1. SrPdF4 (#140): DFT-PBE total spin moment 0.00 μB per formula unit
2. NaCaSbO4 (#13): DFT-r2SCAN net magnetic moment 0.00 μB/formula unit